DFT results

* hcp Sc, -4.5% uniaxial deformation along [0001], cell otherwise fixed: PBEsol resistivity times mean free path, ρλ (in the basal plane) 13.32 10⁻¹⁶ Ω m², resistivity times mean free path, ρλ (along c) 4.786 10⁻¹⁶ Ω m², energy relative to the unstrained cell 16.74 meV/atom, uniaxial stress, positive in tension -5.311 GPa
* CsCl-type CdLu: linear response in PBEsol electron-phonon coupling λ 0.31
* NbZrC2 (space group P4/mmm, tetragonal): WC (remark: doubtful: it includes the strain energy of another functional's geometry) energy of mixing from ZrC and NbC in the Fm-3m structure 6.866 meV/atom
* ReCo3B2 (space group P6/mmm): PBE bulk modulus 300 GPa
* Al3Ni12Co8B6 (space group Fm-3m, cubic): PBEsol energy of formation -0.4 eV per atom
* palmierite-type Nb2Ba3O8, compare: mixture: RPBE against the same mixture energy in RPBE above the mixture of its competing phases -49 meV per atom
* Cs3Ge3BrCl8 (space group Pmn21, orthorhombic): HSE06 theoretical band gap 2.1 eV
* WCrO4 (space group I41md, tetragonal): r2SCAN+U density 7.76 g/cm³
* Sn2Mg2Ba (space group P4/nmm, tetragonal), wavelength: 633, thickness: 10: r2SCAN+rVV10, from the optical spectrum plasma energy of the free electrons 4.20 eV
* C14 Os2Yb, nonmagnetic calculation: r2SCAN density 17.59 g/cm³, cohesive energy 6.31 eV/atom, states at Fermi level 1.438 per eV per atom
* GaInBP3 (space group Imm2, orthorhombic): PET-OMat-S (machine-learned potential) volume 19 Å³ per atom
* HgLuNaF6 (space group P3, trigonal): PBE0 volume 12 Å³ per atom